DFT results

Calculations on Na6SbP in P-6m2 with r2SCAN+rVV10 yield a nearest neighbours (Na–Na) of 2.91 Å, a nearest neighbours (Na–P) of 2.92 Å and a nearest neighbours (Na–Sb) of 2.96 Å.
Calculations on tin substituting for indium in In2ZnTe3Se in P1 (crystallographic site 1a located at 0.24, 0.76, 0.48) with r2SCAN+rVV10 with HSE06 band edges yield a zero phonon line (hole capture at charge 0) of 1.06 eV, a relaxation energy (hole capture at charge 0) of 0.34 eV, a mean phonon energy (hole capture at charge 0) of 15 meV, a lower bound on the Huang Rhys factor (hole capture at charge 0) of 22.5, a classical barrier to nonradiative capture (hole capture at charge 0) of 0.37 eV and an emission peak if radiative (hole capture at charge 0) of 0.72 eV.
Calculations on holes in Sn2P2S6 in R-3 with HSE06 + spin-orbit coupling yield a Seebeck coefficient at 300 K (doping 1e+18 per cm³) of 619 μV/K, a Seebeck coefficient at 300 K (doping 1e+19 per cm³) of 421 μV/K, a Seebeck coefficient at 300 K (doping 1e+20 per cm³) of 227 μV/K and a Seebeck coefficient at 300 K (doping 1e+21 per cm³) of 65 μV/K.
Calculations on Ga2CuNb in P4/mmm with r2SCAN yield an electrons per atom (filled shells, Nb 4d) of 4.7, a band centre from the Fermi level (filled shells, Nb 4d) of -2.68 eV, an electrons per atom (filled shells, Cu 3d) of 9.7, a band centre from the Fermi level (filled shells, Cu 3d) of -3.41 eV, an electrons per atom (filled shells, Ga 4s) of 1.0 and a band centre from the Fermi level (filled shells, Ga 4s) of -7.44 eV.
Calculations on Ga5Co2Y4 in P2/m with r2SCAN yield a log moment slope with log volume of 1.22 and a hydrostatic bulk modulus of 73.3 GPa.
Calculations on Ir2LaB2 in Fddd with r2SCAN yield a bulk modulus of 197 GPa.
With r2SCAN+rVV10, we obtain for TmWO7P in P21 a volume of 12.3 Å³/atom.
Calculations on Fm-3m ZrO2(110) on P63/mmc Mg3BN3(10-10) with r2SCAN+rVV10 yield a work of separation of 1.88 J/m², a shortest distance across of 1.98 Å and an interface dipole of 0.74 eV.
With PBEsol, we obtain for NiLaCaN2 in I4mm (remark: the magnetic order is undecided) a net magnetic moment of 0.20 μB/atom.
Calculations on Al2PdPtBa in Cmme with PBEsol (remark: doubtful: it relaxed to a cell whose proportions differ from the given one's by over 8%; without LO-TO splitting) yield a highest zone-center phonon frequency of 281 cm-1.
Calculations on B7NP6 in I-4m2 with HSEsol yield a calculated band gap of 1.27 eV.
Calculations on the (112) surface of Ba2BiO4 in I4/mmm with r2SCAN yield a surface energy of 0.53 J/m2.